Simulation summary

At the r2SCAN+rVV10, against HSE06's band edges level, a Sb(Te) center in CuBe2InTe4 (space group I-4) shows a defect's acceptor level, above the valence-band top of 0.44 eV, a defect's deepest level, from the nearer band edge of 0.44 eV, a peak energy of the acceptor's emission of 1.07 eV and a defect's classical barrier to capture of 2.00 eV.
At the r2SCAN, against HSE06's band edges level, a Te(I) center in LiCuI2 (space group I-42d) shows a defect's acceptor level, above the valence-band top of 1.40 eV, a defect's deepest level, from the nearer band edge of 1.40 eV, a peak energy of the acceptor's emission of 2.14 eV and a defect's classical barrier to capture of 6.24 eV.
According to a hydrogen-like model (on r2SCAN's band mass), a P(i) center in Cu6Zn3Sn3Se4S8 (space group Cm) (remark: a hydrogen-like estimate) has a defect's acceptor level, above the valence-band top of 0.05 eV and a defect's deepest level, from the nearer band edge of 0.05 eV.